{"compound": "Mg6Mo2O9", "space_group": "P-1, no. 2", "method": "r²SCAN+U", "maximum on-site magnetic moment [μB]": 1.69, "saturation magnetic polarisation Js [T]": 0.00, "min(E_non-FM) − EFM [meV per magnetic atom]": -364}
{"compound": "EuY2Se4", "space_group": "Pnma", "method": "r²SCAN+rVV10 shifted to the HSE06 gap", "refractive index extrapolated to infinite wavelength": 2.50, "ε∞": 6.26, "real part of the complex refractive index at 589 nm": 2.59, "double refraction at long wavelengths": 0.122, "birefringence value (Δn) at λ = 589 nm": 0.202, "direct absorption edge (α = 1 μm⁻¹) [eV]": 1.74}